Computed values

Within DFT-HSE06, V2SiO4 (space group Pnma) is found to have a sizes of the largest moments within atomic spheres (V) of 2.28 μB.

Within DFT-HSE06, BaHg2F8 (space group C2) is found to have a sizes of the largest moments within atomic spheres (Hg) of 0.35 μB and a sizes of the largest moments within atomic spheres (F) of 0.19 μB.

Within DFT-HSE06, LaFe2SnO6 (space group P1) is found to have a sizes of the largest moments within atomic spheres (Fe) of 3.96 μB.

ZnNiGeO4 (space group P4_122) was studied in DFT-HSE06, where its sizes of the largest moments within atomic spheres (Ni) equals 1.71 μB.